| crystal | symmetry | method | remark | mean voltage with Li down to 0.05 V by the RPA [V] |
|---|---|---|---|---|
| Sc2WO6 | P42/mnm | the RPA on a reaction (on r2SCAN's orbitals, with some energies from r2SCAN) | from its rivals | 1.70 |